DFT results

| Crystal | Symmetry | System | Method | Remark | Result |
|---|---|---|---|---|---|
| Ti2NiO5 | #63 | (001) surface, top layer half a layer of NiO, then O | r2SCAN+U | - | E_surf 1.03 J m-2 |
| zirconium pyrophosphate | #58 | aluminum at the zirconium position | r2SCAN with HSE06 band edges | further charges may be stable; The perfect crystal gains by a distortion that a defect or a carrier set off in another calculation, so it is probably unstable at 0 K, and these numbers are for the undistorted form | zero-phonon transition energy for electron capture by the q = 0 defect 4.12 eV; lattice relaxation energy for electron capture by the 0 charge state 1.70 eV; average phonon energy for electron capture in charge state 0 87 meV; classical barrier height E_b for radiationless electron capture at defect charge 0 0.86 eV; PL peak position for radiative electron capture by the 0 charge state 2.42 eV; FWHM at room temperature of the luminescence from electron capture by a centre of charge 0 0.94 eV |
| InSrNaAs2 | #12 | - | r2SCAN+rVV10 | - | m_e*[010] 0.093 m_0; electron m* at 16° relative to the a–b plane normal 0.12 m_0; m_e* (16° from [100]) 0.17 m_0 |
| Ba5Sb4(100) [Cmce] on top of SnO2(110) [P4_2/mnm] | - | - | r2SCAN+rVV10 with HSE06 band edges | - | VBO (Ba5Sb4 − SnO2) 2.89 eV; CBO (Ba5Sb4 − SnO2) 0.75 eV |
| ordered Ga0.75Al0.25P | #121 | at 600 K | r²SCAN | - | cubic-to-harmonic force ratio in percent at classical thermal displacements 22; Γ_4ph as a percentage of Γ_total for heat-carrying phonons 14; wave-like tunneling share of κ_L in percent 1 |
| Au2PdSrGe | #44 | - | r²SCAN | - | unscreened free-electron (Drude) plasma energy 5.04 eV; minimum unscreened plasma energy over polarizations 4.56 eV; lowest-energy plasmon 11.21 eV; localised surface plasmon Q factor (−ε_1/ε_2) for 633 nm light 0.25; solar energy absorption of an opaque layer 39 %; luminous transmittance of a 10 nm thick film 34 % |
| indium monosulfide | #166 | - | HSE06+SOC | - | intrinsic Seebeck coefficient along the a axis at 900 K -766 uV/K; Seebeck coefficient S_c of the undoped material at 900 K 15 uV/K |
| FeIr4 | I4/m | (121) surface | r²SCAN | - | E_surf 2.41 J m-2 |
| orthorhombic bismuth metasilicate | #36 | vacant bismuth site | HSE | further charges may be stable | (+2/+1) thermodynamic transition level above the valence band edge 0.95 eV; (+2/+1) thermodynamic transition level below the conduction band edge 3.07 eV; (+1/-3) thermodynamic transition level above the valence band edge 1.30 eV; (+1/-3) thermodynamic transition level below the conduction band edge 2.72 eV |
| Cu2Ca3Ge2P4 | #164 | - | r2SCAN+rVV10 | - | DOS-weighted average of E − E_F over occupied P 3p states -3.75 eV |
| SnHfGe2O8 | #44 | - | HSE | - | calculated direct band gap 3.538 eV |
| Ga2AgRh2 | #127 | - | r²SCAN | - | real relative permittivity (n² − k²) at 633 nm -8.4; ε_2 at 633 nm 13 |
| Sn8PdCa2 | #123 | - | r²SCAN | - | intraband plasma frequency 4.39 eV; Fermi-surface rms average of v_F 6.87 ×10⁵ m/s; ρ·λ 19.0 ×10⁻¹⁶ Ω m²; minimum unscreened plasma frequency 4.26 eV; highest plasma frequency ω_p in any direction 4.63 eV; ρλ along the most favorable axis 17.0 ×10⁻¹⁶ Ω m² |
| HgI2-type zinc chloride | - | negative charge carriers (e⁻) | r2SCAN+SOC | - | Seebeck coefficient at room temperature and a carrier concentration of 1e+18 cm⁻³ -372 uV/K; Seebeck coefficient at room temperature and a carrier concentration of 1e+19 cm⁻³ -185 uV/K; Seebeck coefficient at room temperature and a carrier concentration of 1e+20 cm⁻³ -55 uV/K |
| HgHfS2 | R3m | - | r2SCAN+rVV10 | - | electron effective mass 0.40 m_0 |
| Pa2FeNiO8 | #82 | - | r2SCAN+U | - | V/N 12.0 Å³/atom |
| Ba2FeTaO6 | P4/mmm | -0.8% biaxial strain in the (001) plane | PBEsol+DMFT | not the ground state | largest screened d-shell local moment in the paramagnetic phase 4.630 Bohr magnetons; maximum short-time (τ = 0) d-shell moment 4.667 Bohr magnetons |
| AgMg(110)/Mo2C(101) | - | - | r2SCAN+rVV10 | - | interfacial spacing d 2.02 Å |
| GaPt5P | #123 | - | HSE06+SOC | - | intrinsic Seebeck coefficient at room temperature with DOS scattering -7 uV/K; intrinsic Seebeck coefficient at 600 K with DOS scattering 0 uV/K; intrinsic Seebeck coefficient at 900 K with DOS scattering 5 uV/K |
| TlCs5Cl6 | #12 | - | HSE | - | calculated E_g (direct) 5.68 eV; calculated band gap including spin-orbit coupling 5.23 eV; calculated SOC-corrected minimum direct gap 5.23 eV |
| Ba8As2P3 | #65 | - | r2SCAN+rVV10 | - | saturation magnetisation μ_0M_s 0.023 T; spin polarization P at the Fermi energy 66 % |
| InPt2Y | #194 | - | r²SCAN | - | calculated band gap 0.00 eV |
| Sc3Ni2B2N3 | #139 | - | r²SCAN | - | intraband plasma frequency 3.89 eV; Fermi-surface rms average of v_F 4.42 ×10⁵ m/s; ρ·λ 15.1 ×10⁻¹⁶ Ω m²; minimum unscreened plasma frequency 2.86 eV; highest plasma frequency ω_p in any direction 4.31 eV; ρλ along the most favorable axis 11.9 ×10⁻¹⁶ Ω m² |
| Rh5Sc | #65 | - | r²SCAN | - | stiffness coefficient c44 141 GPa; stiffness coefficient c55 145 GPa; stiffness coefficient c66 134 GPa |
| Cu2SrO2 | #141 | strontium interstitial | r2SCAN with HSE06 band edges | further charges may be stable | zero-phonon line energy E_ZPL for capture of a hole by the defect with charge +1 2.50 eV; lattice relaxation energy for hole capture by the +1 charge state 0.22 eV; emission maximum assuming radiative hole capture by a center of charge +1 2.29 eV; PL FWHM (300 K, hole capture, initial charge +1) 0.25 eV |
| Ir5Mg2B2Ge | #127 | - | r2SCAN+D3(BJ)-ATM | - | density of states N(E) averaged over approximately E_F ± 0.4 eV 0.144 states/eV per atom |
| C18H10CuN4O4 | P-1 | - | r2SCAN+rVV10 shifted to the HSE06 gap | - | long-wavelength refractive index 1.84; ion-clamped dielectric constant 3.40; RI at 589 nm 1.90; double refraction at long wavelengths 0.426; birefringence at 589 nm 0.468; V_d 21 |
| zinc-blende CdTe | F-43m | As on Te's site next to P on Te's site | r²SCAN | - | metastable (0/-1) thermodynamic transition level above the valence band edge 0.11 eV; metastable (-1/-2) thermodynamic transition level above the valence band edge 0.36 eV |
| AlAgSc2 | #63 | on the lattice of Sc2AgZn | HSE | - | density of states N(E) averaged over approximately E_F ± 0.2 eV 0.500 states/eV per atom |
| Ni3MgCaB | #191 | - | r²SCAN | - | reflectance at a wavelength of 450 nm 49 %; reflectance at a wavelength of 550 nm 56 %; reflectance at a wavelength of 633 nm 58 %; reflectance at a wavelength of 650 nm 58 % |
| amorphous Hf48Ti22Al15La15 oxide | - | - | r2SCAN+rVV10 | a learned potential made the glass | ρ 7.063 g/cm^3; Young's modulus 122.776 GPa; mean cationic coordination number ⟨CN⟩ 6.113; average bond length 2.117 Å; energy of formation from the elements -3.599 eV/atom |
| AlHS | Pnnm | - | AFQMC on cohesion (with the RPA's size correction) | - | AFQMC cohesive energy 3.72 eV/atom; relative correlation contribution to the cohesive energy 30 % |